Calculated properties

With GGA-PBEsol, we obtain for SnGe3 in P-4m2, tetragonal a volume of the conventional unit cell of 102.5 Å³ and a number of formula units Z of 1.